DFT results

SrBi2O6 (P-31m, #162) by HSE06+D3 => unit cell volume 138.4 Å³, number of formula units Z 1, volume per atom 15.38 Å³
RbTlTe (Pnma) by PET-MAD-S 1.6 (machine-learned potential) => unit cell volume (12 atoms) 508.7 Å³
Ta2ReAu (P4/mmm, #123) by r2SCAN => volume of the conventional unit cell 339.2 Å³, number of formula units Z 5
Zn2TaN3 (Cmc21, #36) by r2SCAN+D3(BJ)-ATM => cell volume (Z = 4) 299.8 Å³, volume per atom 12.49 Å³
YIn(BO3)2 (R-3) by r2SCANh => cell volume V (hexagonal axes) 333.0 Å³, number of atoms in the cell 30
Cd4ZnSe5 (R3m, #160) by Stillinger-Weber (force field) => volume of the unit cell (hexagonal axes) 797.5 Å³, number of formula units Z 3, volume per atom 26.58 Å³
ordered Mg0.75Cd0.25 (I4/mmm, #139) by r2SCAN => unit cell volume (8 atoms) 173.5 Å³
Ta2AuSi (P4/mmm) by PET-OMat-S (machine-learned potential) => unit-cell volume (4 atoms) 65.59 Å³, volume per atom 16.40 Å³
C16H11N5O7 (P-1) by r2SCAN+rVV10 => volume of the unit cell (78 atoms) 748.8 Å³, volume per atom 9.600 Å³
W3Co2Al3 (P-62m, #189) by SevenNet-0 (machine-learned potential) => conventional cell volume 116.1 Å³, number of atoms in the cell 8, volume per atom 14.51 Å³
InHgGaF6 (P312, #149) by r2SCAN => volume of the unit cell (Z = 1) 152.4 Å³, volume per atom 16.93 Å³
Ge2Si9C (P3m1, #156) by GFN1-xTB (tight binding) => unit cell volume 245.4 Å³, number of formula units Z 1
ordered NaBr0.5Cl0.5 (P4/mmm, #123) by PET-OMat-S (machine-learned potential) => volume of the conventional unit cell (4 atoms) 101.5 Å³
Al2SbAsS6Se2 (P1) by PBEsol => conventional cell volume (12 atoms) 303.4 Å³
NiSnSe (P213, #198) by r2SCAN => unit cell volume (12 atoms) 222.7 Å³
Cd6TeS2Se3 (C2, #5) by PET-OMAD-S (machine-learned potential) => cell volume V (24 atoms) 668.1 Å³
MnGa (P213) by SOGGA => cell volume 103.1 Å³, number of atoms in the cell 8
AlN by PET-MAD-S 1.6 (machine-learned potential) => volume of the conventional unit cell 41.63 Å³, number of atoms in the cell 4, volume per atom 10.41 Å³
MoP2 (P6/mmm) by r2SCAN => unit cell volume (Z = 1) 41.48 Å³
RuOsBeO (P3m1) by r2SCAN => unit cell volume 250.3 Å³, number of formula units Z 6, volume per atom 10.43 Å³
La6IrO12 (R-3, #148) by LDA => unit cell volume (hexagonal axes) 871.9 Å³, number of formula units Z 3
BaLa2SnO6 (R3, #146) by LDA => volume of the conventional unit cell (hexagonal axes) 485.2 Å³, number of atoms in the cell 30, volume per atom 16.17 Å³
ZrRuP (Pnma) by r2SCAN => cell volume V 183.1 Å³, number of atoms in the cell 12
SnGe2O3 (P4/mmm, #123) by SevenNet-0 (machine-learned potential) (remark: doubtful: it relaxed to a cell whose proportions differ from the given one's by over 8%) => conventional cell volume 163.0 Å³, number of atoms in the cell 12
AgTiO2F (Ima2) by r2SCAN => volume of the unit cell 233.0 Å³, number of atoms in the cell 20, volume per atom 11.65 Å³
MoPd3 (R-3m, #166) by r2SCAN => unit cell volume (hexagonal axes) 179.8 Å³, number of formula units Z 3, volume per atom 14.98 Å³
NbW2S3Te3 (Cm) by rVV10 => unit cell volume 423.4 Å³, number of formula units Z 2
HfNb3O8 (Immm) by r2SCAN => unit cell volume (24 atoms) 288.3 Å³
Ga3AlP3Sb (Amm2) by PBE => conventional cell volume 369.2 Å³, number of atoms in the cell 16, volume per atom 23.07 Å³
trigonal Mg3As2 by r2SCAN => volume of the conventional unit cell 105.9 Å³, number of atoms in the cell 5
Ta5NbC6 (Pmmm, #47) by PBE => volume of the unit cell 134.8 Å³, number of formula units Z 1
Ca4TaNbP6 (C2) by optB88-vdW => unit cell volume 623.7 Å³, number of formula units Z 2, volume per atom 25.99 Å³